Q: What does r2SCAN meta-GGA give for SnAl4Au3Ba2 in P-4m2, tetragonal?
A: The average volume of barium atoms by Bader partitioning is 25.6 Å3, the average volume of gold atoms by Bader partitioning is 34.4 Å3, the average volume of aluminum atoms by Bader partitioning is 12.2 Å3 and the average volume of tin atoms by Bader partitioning is 30.6 Å3.

Q: What does r2SCAN+rVV10 give for HgSiTe3 in C2/m, monoclinic?
A: The average volume of mercury atoms by Bader partitioning is 29.0 Å3, the average volume of silicon atoms by Bader partitioning is 15.9 Å3 and the average volume of tellurium atoms by Bader partitioning is 40.3 Å3.

Task: estimate the r2SCAN+rVV10 result for IrCuRbBr6 in C2, monoclinic.
Answer: average volume of rubidium atoms by Bader partitioning 29.3 Å3, average volume of copper atoms by Bader partitioning 11.7 Å3, average volume of iridium atoms by Bader partitioning 16.2 Å3 and average volume of bromine atoms by Bader partitioning 33.9 Å3

Task: estimate the r2SCAN meta-GGA result for Sn3Ca9N2 in P-3m1, trigonal.
Answer: average volume of calcium atoms by Bader partitioning 15.7 Å3, average volume of tin atoms by Bader partitioning 57.0 Å3 and average volume of nitrogen atoms by Bader partitioning 19.2 Å3

Task: estimate the r2SCAN+U+rVV10 result for MoCaKCl6 in P-31c, trigonal.
Answer: average volume of potassium atoms by Bader partitioning 21.4 Å3, average volume of calcium atoms by Bader partitioning 13.2 Å3, average volume of molybdenum atoms by Bader partitioning 14.1 Å3 and average volume of chlorine atoms by Bader partitioning 34.2 Å3

Task: estimate the r2SCAN meta-GGA result for Sr2Mg3Zn2 in C2/m.
Answer: average volume of strontium atoms by Bader partitioning 23.4 Å3, average volume of magnesium atoms by Bader partitioning 17.4 Å3 and average volume of zinc atoms by Bader partitioning 45.5 Å3

Task: estimate the r2SCAN+rVV10 result for TiCs2Se3 in Cmcm, orthorhombic.
Answer: average volume of cesium atoms by Bader partitioning 38.8 Å3, average volume of titanium atoms by Bader partitioning 10.5 Å3 and average volume of selenium atoms by Bader partitioning 39.2 Å3

Task: estimate the r2SCAN meta-GGA result for Am2Be2SiO7 in P-42_1m, tetragonal.
Answer: average volume of beryllium atoms by Bader partitioning 1.4 Å3, average volume of americium atoms by Bader partitioning 17.1 Å3, average volume of silicon atoms by Bader partitioning 2.7 Å3 and average volume of oxygen atoms by Bader partitioning 13.6 Å3

Q: What does r2SCAN meta-GGA give for CaYO4B in Pnma, orthorhombic?
A: The average volume of calcium atoms by Bader partitioning is 12.1 Å3, the average volume of yttrium atoms by Bader partitioning is 12.3 Å3, the average volume of boron atoms by Bader partitioning is 1.7 Å3 and the average volume of oxygen atoms by Bader partitioning is 15.9 Å3.

Task: estimate the r2SCAN meta-GGA result for AgZr2Mg in P4mm, tetragonal.
Answer: average volume of magnesium atoms by Bader partitioning 9.4 Å3, average volume of zirconium atoms by Bader partitioning 23.0 Å3 and average volume of silver atoms by Bader partitioning 28.2 Å3

Task: estimate the r2SCAN meta-GGA result for Cd2AcLiO4 in Cmcm, orthorhombic.
Answer: average volume of lithium atoms by Bader partitioning 2.8 Å3, average volume of cadmium atoms by Bader partitioning 14.5 Å3, average volume of actinium atoms by Bader partitioning 20.7 Å3 and average volume of oxygen atoms by Bader partitioning 13.8 Å3

Task: estimate the r2SCAN meta-GGA result for V4As2N in Pbam.
Answer: average volume of vanadium atoms by Bader partitioning 10.3 Å3, average volume of arsenic atoms by Bader partitioning 19.6 Å3 and average volume of nitrogen atoms by Bader partitioning 10.4 Å3